Simulation summary

AlBS3 (Cc) / DFT (r2SCAN) / calculated minimum direct band gap 3.08 eV
Na2Ni3TiO6 (C2/m) / DFT (r2SCAN) / calculated minimum direct band gap 1.85 eV